Computed values

Compound & Symmetry & Theory & Result \\
\hline
fcc Li & - & DFT (r2SCAN) & unit cell volume (4 atoms) 83.96 Å³ \\
TiMo2Sb & P42/mmc & r2SCAN+D3(BJ) & unit cell volume 130.5 Å³; number of formula units Z 2; volume per atom 16.31 Å³ \\
YScV2O8 & I-4, tetragonal & PET-MAD-S 1.6 (machine-learned potential) & unit cell volume (24 atoms) 267.5 Å³ \\
TiGeF6 & R-3 & DFT (r2SCAN) & unit cell volume (hexagonal axes) 2508 Å³; number of formula units Z 18; volume per atom 17.42 Å³ \\